PtFe2B2 in Cmmm; DFT-r2SCAN; cell volume V (10 atoms): 99.00 Å³
LaScAl2O6 in R32; optB88-vdW; cell volume V (hexagonal axes): 316.6 Å³; number of formula units Z: 3; volume per atom: 10.55 Å³
Kr in P63/mmc; PET-OMat-S+D3(BJ) (machine-learned potential); cell volume V (2 atoms): 103.7 Å³; volume per atom: 51.83 Å³
TaIrS4 in P2/m; PBE+D3(BJ); cell volume V (Z = 1): 109.1 Å³